Computed values

When Al4YSr (space group F-43m) is calculated with vdW-DF2, the unit-cell volume (24 atoms) is 540.9 Å³ and the volume per atom is 22.54 Å³.

We ran PET-OMAD-S (machine-learned potential) on SnIr7 (space group Fm-3m) and found that its volume of the unit cell is 468.0 Å³, its number of formula units Z is 4 and its volume per atom is 14.62 Å³.

We ran DFT-PBEsol on Hf4CN3 (space group Pm-3m) and found that its unit-cell volume is 92.28 Å³ and its number of atoms in the cell is 8.

We ran DFT-r2SCAN on Fe4La3CaO12 (space group Pm) and found that its volume of the unit cell (20 atoms) is 235.0 Å³.

When NaCsCl2 (space group Cmcm) is calculated with DFT-PBE, the volume of the conventional unit cell is 517.8 Å³, the number of formula units Z is 4 and the volume per atom is 32.36 Å³.

When Zn2MgO3 (space group I-4m2) is calculated with DFT-PBEsol, the volume of the unit cell is 142.2 Å³ and the number of atoms in the cell is 12.

We ran DFT-PBEsol on AlCrVNb (space group Ama2) and found that its unit-cell volume (Z = 4) is 226.1 Å³ and its volume per atom is 14.13 Å³.

When Cr2MgO7 (space group Ama2) is calculated with DFT-PBE, the unit-cell volume is 1298 Å³ and the number of atoms in the cell is 40.

We ran WC on AgCaTe2 (space group P4/mmm) and found that its volume of the conventional unit cell is 110.8 Å³, its number of atoms in the cell is 4 and its volume per atom is 27.69 Å³.

We ran r²SCAN+U+rVV10 on MnRb3Cl7 (space group P4/mbm) and found that its conventional cell volume (22 atoms) is 620.0 Å³ and its volume per atom is 28.18 Å³.

When HfCs2F6 (space group Fm-3m) is calculated with DFT-HSE06, the unit-cell volume is 834.1 Å³ and the number of formula units Z is 4.

When TiAl2 (space group Immm) is calculated with PET-OMat-S (machine-learned potential), the conventional cell volume is 97.77 Å³ and the number of atoms in the cell is 6.

We ran DFT-PBEsol on HgGe2S2 (space group R-3m) and found that its unit cell volume (hexagonal axes) is 343.6 Å³ and its number of formula units Z is 3.

When MoW2S6O3 (space group Cmmm) is calculated with PET-OMat-S (machine-learned potential), the cell volume V (24 atoms) is 558.2 Å³.

When C13H19NO4 (space group P21) is calculated with r²SCAN+rVV10, the volume of the unit cell is 586.1 Å³ and the number of formula units Z is 2.

When Zn4BeSeTe4 (space group Imm2) is calculated with MACE-MPA-0 (machine-learned potential), the unit cell volume is 541.1 Å³, the number of formula units Z is 2 and the volume per atom is 27.06 Å³.

When Pb3Si2C (space group I-4m2) is calculated with DFT-r2SCAN, the unit-cell volume is 312.4 Å³ and the number of formula units Z is 2.

We ran r²SCAN+D3(BJ) on PdGeS4 (space group P2/m) and found that its unit cell volume (Z = 1) is 114.0 Å³.

When rock-salt HfC is calculated with PET-OMat-S (machine-learned potential), the volume of the unit cell (Z = 4) is 100.2 Å³.

We ran DFT-HSE06 on CoIn2 (space group I4/mcm) (remark: doubtful) and found that its unit-cell volume (12 atoms) is 227.9 Å³.

When ZrBaS3 (space group Cmc21) is calculated with r²SCAN+rVV10, the unit cell volume is 506.8 Å³ and the number of atoms in the cell is 20.

We ran DFT-r2SCAN on IrPTe (space group P213) and found that its volume of the unit cell is 223.0 Å³ and its number of formula units Z is 4.

We ran DFT (LDA) on B1 ScS and found that its cell volume is 133.2 Å³ and its number of atoms in the cell is 8.

When Mo3Al4Zn4O16 (space group P63mc) is calculated with DFT-r2SCAN, the unit cell volume (Z = 2) is 556.2 Å³.